formula	theory	S (undoped, T = 600 K, τ⁻¹ ∝ DOS) [μV K⁻¹]	thermopower at 600 K for electron doping of 10²¹ cm⁻³ in the DOS scattering model [μV K⁻¹]	Seebeck coefficient at 600 K and a hole concentration of 10²¹ cm⁻³ with a scattering rate proportional to the density of states [μV K⁻¹]
alpha-GeTe	Boltzmann transport with scattering in proportion to the density of states (r2SCAN's bands fitted to HSE06's, with spin-orbit coupling)	-130	-32	23